Computed values

We ran DFT-LDA on SrCaCu2Cl8 in I422 (remark: another spin order may be lower) and found that its magnetic moment is 1.03 μB/formula unit.
When Mg₃₅Se in P3m1 is calculated with r2SCAN meta-GGA, the magnetic moment is 0.00 μB/formula unit.
When ErRh2Si2 in I4/mmm is calculated with r2SCAN meta-GGA (remark: 4f moments left out), the magnetic moment is 0.00 μB/formula unit.
We ran r2SCAN meta-GGA on fluorite-type radium difluoride and found that its magnetic moment is 0.00 μB/formula unit.
When TiCu in P4/mmm is calculated with DFT (PBE) (remark: other calculations of this phase find no net moment), the magnetic moment is 0.91 μB/formula unit.
We ran r2SCAN+rVV10 on Fr₂NaGdCl₆ in Fm-3m and found that its magnetic moment is 7.0 μB/formula unit.
When Li₄RhO₄ in P-1 is calculated with r2SCAN meta-GGA, the magnetic moment is 1.00 μB/formula unit.
We ran r2SCAN meta-GGA on TiTaB₂ in I4₁md and found that its magnetic moment is 0.00 μB/formula unit.
We ran r2SCAN+U on K₂Mn₃(HPO₃)₄ in R-3m and found that its magnetic moment is 0.00 μB/formula unit.
We ran r2SCAN meta-GGA on RhCuAl₂ in Cmme and found that its magnetic moment is 0.00 μB/formula unit.
When iron orthotantalate in I4₁md is calculated with HSE06 hybrid DFT, the magnetic moment is 0.00 μB/formula unit.
We ran r2SCAN meta-GGA on Y₃RuCu₂ in P4/mmm and found that its magnetic moment is 0.00 μB/formula unit.
When VCr₃N in P4/mmm is calculated with r2SCAN meta-GGA, the magnetic moment is 1.61 μB/formula unit.
We ran r2SCAN meta-GGA on Sr₂Rh₁₂Si₇ in P-6 and found that its magnetic moment is 0.00 μB/formula unit.
We ran r2SCAN meta-GGA on Sr₆TiRu₃VO₁₈ in R3 and found that its magnetic moment is 0.00 μB/formula unit.
We ran r2SCAN+U on Li3V5O8 in R-3m (remark: the magnetic order is undecided) and found that its magnetic moment is 2.00 μB/formula unit.
We ran r2SCAN meta-GGA on V₃GaC in Cmcm and found that its magnetic moment is 0.00 μB/formula unit.
When CaCu5-type ThIr₅ is calculated with r2SCAN meta-GGA, the magnetic moment is 0.00 μB/formula unit.
When Ca₂AgN in Cmcm is calculated with DFT (PBEsol), the magnetic moment is 0.00 μB/formula unit.
We ran r2SCAN meta-GGA on Co₂Zn in I4/mmm and found that its magnetic moment is 3.28 μB/formula unit.
When LuPtAs in P6₃/mmc is calculated with DFT (PBE), the magnetic moment is 0.00 μB/formula unit.
When SnSi₃ in Cmmm is calculated with r2SCAN meta-GGA, the magnetic moment is 0.00 μB/formula unit.
When Ag2PbHgTeSe3 in Cm is calculated with r2SCAN+rVV10, the magnetic moment is 0.00 μB/formula unit.
We ran r2SCAN meta-GGA on Ta4GaB in P4/mcc and found that its magnetic moment is 0.00 μB/formula unit.
We ran LAK on FePdPt₂ in P4/mmm (remark: other calculations of this phase find no net moment) and found that its magnetic moment is 4.80 μB/formula unit.
When Ba₂RuNbO₆ in P4/mmm is calculated with DFT (PBEsol) (remark: another spin order may be lower), the magnetic moment is 1.05 μB/formula unit.
When AgPdMoCl₆ in C2/m is calculated with r2SCAN+U+rVV10, the magnetic moment is 0.00 μB/formula unit.
We ran r2SCAN meta-GGA on Zr₅Cd₃ in P4/mmm (remark: the magnetic order is undecided) and found that its magnetic moment is 0.58 μB/formula unit.
When VNi₁₂Ga₃ in P4/mmm is calculated with DFT (PBE), the magnetic moment is 1.31 μB/formula unit.
We ran r2SCAN meta-GGA on SnNbO₃ in R3m and found that its magnetic moment is 0.28 μB/formula unit.
When Sc4GeS3 in I4/mmm is calculated with r2SCAN meta-GGA, the magnetic moment is 0.00 μB/formula unit.
We ran r2SCAN+rVV10 on CaMgBi in P4/nmm (remark: the magnetic order is undecided) and found that its magnetic moment is 0.9 μB/formula unit.